Simulation summary

With DFT (r2SCAN), we obtain for AgSnTeO₆ [C2/c, monoclinic] (absolute temperature 300 K) a frequency below which heat is carried in 100 nm grains (50%) of 71 cm-1 and a frequency below which heat is carried in 100 nm grains (90%) of 198 cm-1.
With DFT (r2SCAN), we obtain for Sr2BN2I [P21/m] (at 600 K) a frequency below which heat is carried in 100 nm grains (50%) of 48 cm-1.
Calculations on Ti(SeO₃)₂ [P2₁/c, monoclinic] (absolute temperature 300 K) with DFT (r2SCAN) yield a frequency below which heat is carried in 100 nm grains (50%) of 83 cm-1 and a frequency below which heat is carried in 100 nm grains (90%) of 364 cm-1.
Calculations on K₄Ru₂OCl₁₀ [I4/mmm, tetragonal] (absolute temperature 300 K) with r²SCAN+rVV10 yield a frequency below which heat is carried in 100 nm grains (50%) of 33 cm-1 and a frequency below which heat is carried in 100 nm grains (90%) of 170 cm-1.